Calculated properties

monoclinic Ca3Cl2S2 (space group C2/m, monoclinic) was studied in r2SCAN+rVV10, where its quadrupole coupling size (Cl) equals 3.90 MHz and its highest NQR line (Cl) equals 1.95 MHz. monoclinic ordered MgTa0.5Nb1.5N3 (space group C2/m, monoclinic) was studied in DFT-r2SCAN, where its quadrupole coupling size (Ta) equals 1059 MHz and its highest NQR line (Ta) equals 223 MHz. orthorhombic AlScSn (space group Cmcm, orthorhombic) was studied in DFT-r2SCAN, where its quadrupole coupling size (Al) equals 6.46 MHz, its highest NQR line (Al) equals 1.74 MHz, its field gradient Vzz (Sn) equals -8.95 ×10²¹ V/m² and its field gradient's asymmetry (Sn) equals 0.84. Within r2SCAN+U, triclinic AlO8TiW2 (space group P-1, triclinic) is found to have a quadrupole coupling size (Ti) of 13.2 MHz and a highest NQR line (Ti) of 2.65 MHz. orthorhombic SV (space group Cmcm, orthorhombic) was studied in DFT-r2SCAN, where its quadrupole coupling size (S) equals 1.19 MHz and its highest NQR line (S) equals 0.643 MHz. SrGa2Sb2O7 (space group R32) was studied in DFT-r2SCAN, where its quadrupole coupling size (Ga) equals 2.70 MHz, its highest NQR line (Ga) equals 1.35 MHz, its field gradient Vzz (Sb) equals -34.3 ×10²¹ V/m², its field gradient's asymmetry (Sb) equals 0.00, its quadrupole coupling size (Sb) equals 450 MHz and its highest NQR line (Sb) equals 135 MHz. orthorhombic Na2SiZn (space group Cmcm, orthorhombic) was studied in DFT-r2SCAN, where its quadrupole coupling size (Zn) equals 42.2 MHz, its highest NQR line (Zn) equals 12.7 MHz, its field gradient Vzz (Si) equals 0.59 ×10²¹ V/m² and its field gradient's asymmetry (Si) equals 0.29. Within r2SCAN+U+rVV10, triclinic BaF8MnSn2 (space group P-1, triclinic) is found to have a quadrupole coupling size (Mn) of 62.6 MHz, a highest NQR line (Mn) of 18.6 MHz, a field gradient Vzz (Sn) of -18.9 ×10²¹ V/m² and a field gradient's asymmetry (Sn) of 0.08. orthorhombic GaLa3Mg2 (space group Cmmm, orthorhombic) was studied in DFT-r2SCAN, where its quadrupole coupling size (Ga) equals 5.35 MHz and its highest NQR line (Ga) equals 2.84 MHz. Within r2SCAN+rVV10, rhombohedral Ca2CuNi (space group R3m, rhombohedral) is found to have a quadrupole coupling size (Cu) of 18.9 MHz and a highest NQR line (Cu) of 9.46 MHz. Within DFT-r2SCAN, orthorhombic HoKMo2O8 (space group Pbcn, orthorhombic) is found to have a quadrupole coupling size (Mo) of 4.64 MHz and a highest NQR line (Mo) of 1.35 MHz. Sr2ScCrO6 (space group C2/m) was studied in r2SCAN+U, where its quadrupole coupling size (Sc) equals 5.06 MHz, its highest NQR line (Sc) equals 1.07 MHz, its field gradient Vzz (Cr) equals -7.47 ×10²¹ V/m², its field gradient's asymmetry (Cr) equals 0.86, its quadrupole coupling size (Cr) equals 27.1 MHz and its highest NQR line (Cr) equals 15.1 MHz. orthorhombic BGaMn (space group Cmmm, orthorhombic) was studied in DFT-r2SCAN, where its quadrupole coupling size (Ga) equals 24.7 MHz, its highest NQR line (Ga) equals 12.4 MHz, its field gradient Vzz (B) equals 0.57 ×10²¹ V/m², its field gradient's asymmetry (B) equals 0.87, its quadrupole coupling size (B) equals 0.563 MHz and its highest NQR line (B) equals 0.315 MHz. tetragonal CoFeSb2Ti2 (space group P-4m2, tetragonal) was studied in DFT-r2SCAN, where its quadrupole coupling size (Sb) equals 35.4 MHz and its highest NQR line (Sb) equals 10.1 MHz. Within DFT-r2SCAN, monoclinic BaCuF7Ru (space group Cc, monoclinic) is found to have a quadrupole coupling size (Cu) of 107 MHz, a highest NQR line (Cu) of 60.8 MHz, a field gradient Vzz (Ru) of -19.9 ×10²¹ V/m², a field gradient's asymmetry (Ru) of 0.08, a quadrupole coupling size (Ru) of 221 MHz and a highest NQR line (Ru) of 66.4 MHz. Within DFT-r2SCAN, orthorhombic AlTiZn6 (space group Cmmm, orthorhombic) is found to have a quadrupole coupling size (Al) of 12.0 MHz and a highest NQR line (Al) of 3.59 MHz. Within DFT-r2SCAN, MgPd4Ag4 (space group I4/mmm) is found to have a quadrupole coupling size (Pd) of 47.9 MHz, a highest NQR line (Pd) of 14.1 MHz, a field gradient Vzz (Ag) of -3.98 ×10²¹ V/m² and a field gradient's asymmetry (Ag) of 0.77. Within DFT-r2SCAN, rhombohedral AuGaS2 (space group R-3m, rhombohedral) is found to have a quadrupole coupling size (S) of 7.69 MHz and a highest NQR line (S) of 3.85 MHz. Rb4SbBr (space group C2/c) was studied in r2SCAN+rVV10, where its quadrupole coupling size (Br) equals 3.38 MHz and its highest NQR line (Br) equals 1.76 MHz. Ti6NbZn (space group P4/mmm) was studied in DFT-r2SCAN, where its quadrupole coupling size (Zn) equals 5.03 MHz and its highest NQR line (Zn) equals 1.51 MHz. CsRb2At3 (space group P-3m1) was studied in r2SCAN+rVV10, where its quadrupole coupling size (Rb) equals 1.15 MHz and its highest NQR line (Rb) equals 0.573 MHz. Within r2SCAN+U, monoclinic NaO5TaV (space group C2/c, monoclinic) is found to have a quadrupole coupling size (Ta) of 1256 MHz, a highest NQR line (Ta) of 268 MHz, a field gradient Vzz (V) of -4.67 ×10²¹ V/m², a field gradient's asymmetry (V) of 0.12, a quadrupole coupling size (V) of 5.88 MHz and a highest NQR line (V) of 1.26 MHz. Within DFT-r2SCAN, rhombohedral Au2GaSc4Zn (space group R-3m, rhombohedral) is found to have a quadrupole coupling size (Ga) of 3.66 MHz and a highest NQR line (Ga) of 1.83 MHz. Within DFT-r2SCAN, tetragonal Al3Co2Mn (space group P4/mmm, tetragonal) is found to have a quadrupole coupling size (Co) of 8.86 MHz and a highest NQR line (Co) of 1.90 MHz.